Calculated properties

YTaPb [P4/nmm, #129] by HSE06 hybrid DFT → unit cell volume (Z = 2) 145.7 Å³, volume per atom 24.29 Å³